Simulation summary

W3Mo (R-3m) by MACE-MPA-0 (machine-learned potential) → conventional cell volume (hexagonal axes) 191.1 Å³, number of formula units Z 3
cubic CdMgRb2F6 (Fm-3m, cubic) by PET-MAD-S 1.6 (machine-learned potential) → conventional cell volume 602.2 Å³, number of formula units Z 4
hexagonal Ag4PtIr3 (P-6m2, hexagonal) by PET-OMat-S (machine-learned potential) → conventional cell volume 128.3 Å³, number of atoms in the cell 8, volume per atom 16.04 Å³
orthorhombic Be3CdS3Se (Amm2, orthorhombic) by PET-MAD-S 1.6 (machine-learned potential) → conventional cell volume 284.2 Å³, number of formula units Z 2
monoclinic RuCu2O6 (P21/m, monoclinic) by r2SCAN → conventional cell volume (18 atoms) 253.8 Å³
tetragonal GaAlV6 (P-4m2, tetragonal) by PET-OMat-S (machine-learned potential) → conventional cell volume 221.3 Å³, number of formula units Z 2
zinc-blende CdS (F-43m) by PBE+D3 → conventional cell volume 204.7 Å³, number of formula units Z 4
tetragonal Y2O3 (P42/mcm, tetragonal) by LDA → conventional cell volume (Z = 2) 150.9 Å³